Calculated properties

Q: What does PBEsol give for ScNbO4 (space group #12)?
A: The unit cell volume is 325.7 Å³, the number of atoms in the cell is 24 and the volume per atom is 13.57 Å³.

Task: estimate the r²SCAN result for CaMg2CdO4 (space group #65).
Answer: unit cell volume (16 atoms) 186.6 Å³ and volume per atom 11.66 Å³

Q: What does HSE06 give for BaPbHf2O6 (space group #44)?
A: The unit cell volume (20 atoms) is 289.4 Å³.

Q: What does PBEsol give for SiGe7 (space group #156)?
A: The unit cell volume is 180.3 Å³ and the number of formula units Z is 1.

Q: What does PBE+D3 give for GaSb-I?
A: The unit cell volume is 230.2 Å³, the number of atoms in the cell is 8 and the volume per atom is 28.78 Å³.

Task: estimate the PBEsol result for Lu2TeS (space group #166).
Answer: unit cell volume (hexagonal axes) 268.0 Å³, number of atoms in the cell 12 and volume per atom 22.33 Å³

Q: What does AM05 give for rock-salt NbC (space group #225)?
A: The unit cell volume (Z = 4) is 88.96 Å³.

Task: estimate the SCAN result for GaScO3 (space group #160).
Answer: unit cell volume (hexagonal axes) 173.5 Å³ and number of formula units Z 3

Task: estimate the PBE result for KRbSn2O3 (space group R-3m).
Answer: unit cell volume (hexagonal axes, 21 atoms) 497.7 Å³ and volume per atom 23.70 Å³

Task: estimate the r²SCAN+U result for MgCr3(SO4)6 (space group R3).
Answer: unit cell volume (hexagonal axes) 1272 Å³ and number of formula units Z 3

Task: estimate the r²SCAN+rVV10 result for Ti2Ru (space group #164).
Answer: unit cell volume (Z = 2) 90.53 Å³ and volume per atom 15.09 Å³

Q: What does r²SCAN give for BaCrSe2 (space group #63)?
A: The unit cell volume is 462.4 Å³ and the number of atoms in the cell is 16.